PET-OMAD-S (machine-learned potential) gives WSe3 (space group P4/mbm) a cell volume V (Z = 4) of 560.5 Å³ and a volume per atom of 35.03 Å³.
r2SCAN meta-GGA predicts that Zr2NbVSb2 (space group P-4m2) has a unit cell volume (6 atoms) of 121.6 Å³ and a volume per atom of 20.26 Å³.
TPSSh gives Rb4KNaLi2Te4 (space group I-42m) a unit cell volume of 906.1 Å³ and a number of atoms in the cell of 24.
DFT (PBEsol) predicts that TiCoRh (space group P2/c) has a volume of the conventional unit cell of 307.6 Å³ and a number of formula units Z of 8.